Task: estimate the HSE06 result for MgF2 [Pa-3].
Answer: net magnetic moment 0.00 μB per formula unit

Task: estimate the r²SCAN result for Ba2HTeO6 [P1].
Answer: net magnetic moment 0.00 μB per formula unit

Task: estimate the r²SCAN result for L21 Pd2HfGa.
Answer: net magnetic moment 0.00 μB per formula unit

Task: estimate the r²SCAN result for NiRh3 [P4/mmm].
Answer: net magnetic moment 0.00 μB per formula unit